First-principles data

According to r²SCAN, CoZr₃S₆ (R-3) has a mean Co Bader volume of 11.2 Å³, a mean Zr Bader volume of 12.6 Å³ and a mean S Bader volume of 24.9 Å³.
At the r²SCAN level, LiGaSeS (Cc) shows a mean Li Bader volume of 3.7 Å³, a mean Ga Bader volume of 13.5 Å³, a mean Se Bader volume of 36.3 Å³ and a mean S Bader volume of 32.8 Å³.
According to r²SCAN, TiNiIr (P6₃/mmc) has a mean Ti Bader volume of 8.7 Å³, a mean Ni Bader volume of 12.1 Å³ and a mean Ir Bader volume of 18.8 Å³.
According to r²SCAN, RbRh(SeO4)2 (R-3) has a mean Rb Bader volume of 27.5 Å³, a mean Rh Bader volume of 11.6 Å³, a mean Se Bader volume of 8.5 Å³ and a mean O Bader volume of 15.2 Å³.
At the r²SCAN+U level, InNpCl₅ (C2/c) shows a mean In Bader volume of 32.0 Å³, a mean Np Bader volume of 18.7 Å³ and a mean Cl Bader volume of 34.7 Å³.
At the r²SCAN level, Ni₈BAs₂ (C2/m) shows a mean Ni Bader volume of 10.4 Å³, a mean B Bader volume of 7.5 Å³ and a mean As Bader volume of 13.8 Å³.
At the r²SCAN level, Ca2Pt3AuGa4 (P-4m2) shows a mean Ca Bader volume of 13.9 Å³, a mean Pt Bader volume of 26.9 Å³, a mean Au Bader volume of 23.8 Å³ and a mean Ga Bader volume of 15.0 Å³.
At the r²SCAN level, LaAlSi (I-4m2) shows a mean La Bader volume of 23.5 Å³, a mean Al Bader volume of 15.7 Å³ and a mean Si Bader volume of 28.2 Å³.
At the r²SCAN level, TiPdAs (P-62m) shows a mean Ti Bader volume of 11.1 Å³, a mean Pd Bader volume of 17.4 Å³ and a mean As Bader volume of 18.9 Å³.
According to r²SCAN, TiTa₃Ga₂C₂ (P3m1) has a mean Ti Bader volume of 9.6 Å³, a mean Ta Bader volume of 13.8 Å³, a mean Ga Bader volume of 19.1 Å³ and a mean C Bader volume of 11.4 Å³.
According to r²SCAN, TiNi₂ZnAl₄ (I4/mmm) has a mean Ti Bader volume of 11.8 Å³, a mean Ni Bader volume of 19.8 Å³, a mean Zn Bader volume of 17.6 Å³ and a mean Al Bader volume of 9.8 Å³.
At the r²SCAN level, LiRuO₂ (Pnnm) shows a mean Li Bader volume of 2.6 Å³, a mean Ru Bader volume of 11.3 Å³ and a mean O Bader volume of 10.4 Å³.
At the r²SCAN+U level, Ag₄CoF₇ (P-1) shows a mean Ag Bader volume of 18.2 Å³, a mean Co Bader volume of 7.2 Å³ and a mean F Bader volume of 12.3 Å³.
According to r²SCAN, RhPdZn2 (Fm-3m) has a mean Rh Bader volume of 16.6 Å³, a mean Pd Bader volume of 16.1 Å³ and a mean Zn Bader volume of 10.7 Å³.
According to r²SCAN, scheelite-type RbTcO₄ has a mean Rb Bader volume of 26.1 Å³, a mean Tc Bader volume of 10.8 Å³ and a mean O Bader volume of 18.6 Å³.
According to r²SCAN, MgFe₂B₆ (Immm) has a mean Mg Bader volume of 5.5 Å³, a mean Fe Bader volume of 8.9 Å³ and a mean B Bader volume of 8.8 Å³.